Calculated properties

Sr4P (space group Fdd2, orthorhombic) / r²SCAN+rVV10 / distance to the convex hull: 65 meV per atom / cohesive energy: 2.85 eV per atom / density of states at the Fermi energy: 0.10 per eV per atom / Sommerfeld parameter γ from the bare DOS at EF: 1.15 mJ/(mol K²) / crystal density: 2.80 g/cm3
InCo5Y12 (space group Immm, orthorhombic) / r²SCAN / distance to the convex hull: 0.0 meV per atom / cohesive energy: 4.36 eV per atom / density of states at the Fermi energy: 0.68 per eV per atom / Sommerfeld parameter γ from the bare DOS at EF: 28.8 mJ/(mol K²) / crystal density: 5.47 g/cm3
YRuPtSi2 (space group I-4m2) / r²SCAN / distance to the convex hull: 1 meV per atom / cohesive energy: 6.18 eV per atom / density of states at the Fermi energy: 0.39 per eV per atom / Sommerfeld parameter γ from the bare DOS at EF: 4.65 mJ/(mol K²) / crystal density: 8.87 g/cm3 / ΔEf with SOC: -1.089 eV per atom
Sc6PdAs2S3 (space group C2/m) / r²SCAN / distance to the convex hull: 71 meV per atom / cohesive energy: 5.26 eV per atom / density of states at the Fermi energy: 0.46 per eV per atom / Sommerfeld parameter γ from the bare DOS at EF: 13.0 mJ/(mol K²) / crystal density: 4.52 g/cm3
Ir3Fe3Si2 (space group R3m, rhombohedral) / r²SCAN / distance to the convex hull: 79 meV per atom / cohesive energy: 5.96 eV per atom / density of states at the Fermi energy: 0.49 per eV per atom / Sommerfeld parameter γ from the bare DOS at EF: 9.12 mJ/(mol K²) / crystal density: 12.99 g/cm3 / ΔEf with SOC: -0.355 eV per atom
AlIr2Y2 (space group C2/c, monoclinic) / r²SCAN / distance to the convex hull: 8 meV per atom / cohesive energy: 6.21 eV per atom / density of states at the Fermi energy: 0.60 per eV per atom / Sommerfeld parameter γ from the bare DOS at EF: 7.05 mJ/(mol K²) / crystal density: 9.61 g/cm3 / ΔEf with SOC: -0.980 eV per atom
CoPd2Pt5 (space group I4/mmm) / r²SCAN / distance to the convex hull: 0.0 meV per atom / cohesive energy: 5.26 eV per atom / density of states at the Fermi energy: 1.06 per eV per atom / Sommerfeld parameter γ from the bare DOS at EF: 20.00 mJ/(mol K²) / crystal density: 17.5 g/cm3 / ΔEf with SOC: -0.088 eV per atom
ordered Sr1.5Ca3.5Ga2 (space group C2/m, monoclinic) / r²SCAN / distance to the convex hull: 59 meV per atom / cohesive energy: 2.52 eV per atom / density of states at the Fermi energy: 0.54 per eV per atom / Sommerfeld parameter γ from the bare DOS at EF: 8.96 mJ/(mol K²) / crystal density: 2.90 g/cm3
LaPu2O6 (space group Immm) / r²SCAN / distance to the convex hull: 43 meV per atom / cohesive energy: 6.51 eV per atom / density of states at the Fermi energy: 0.07 per eV per atom / Sommerfeld parameter γ from the bare DOS at EF: 1.62 mJ/(mol K²) / crystal density: 9.88 g/cm3 / ΔEf with SOC: -3.503 eV per atom
Fe3Y (space group R-3m, rhombohedral) / r²SCAN / distance to the convex hull: 28 meV per atom / cohesive energy: 4.52 eV per atom / density of states at the Fermi energy: 0.58 per eV per atom / Sommerfeld parameter γ from the bare DOS at EF: 5.52 mJ/(mol K²) / crystal density: 6.75 g/cm3
AlMoHf (space group Imma, orthorhombic) / r²SCAN / distance to the convex hull: 13 meV per atom / cohesive energy: 5.54 eV per atom / density of states at the Fermi energy: 0.71 per eV per atom / Sommerfeld parameter γ from the bare DOS at EF: 5.04 mJ/(mol K²) / crystal density: 9.53 g/cm3 / ΔEf with SOC: -0.353 eV per atom
Sc7Te (space group Cmcm, orthorhombic) / r²SCAN / distance to the convex hull: 22 meV per atom / cohesive energy: 4.13 eV per atom / density of states at the Fermi energy: 0.97 per eV per atom / Sommerfeld parameter γ from the bare DOS at EF: 18.24 mJ/(mol K²) / crystal density: 3.76 g/cm3 / ΔEf with SOC: -0.324 eV per atom